formula & symmetry & functional & formation energy relative to the convex hull [meV/atom] & ρ [g/cc] \\
\hline
Ag$_2$Cl$_4$Co & #121 & r2SCAN+U+rVV10 & 75 & 4.08 \\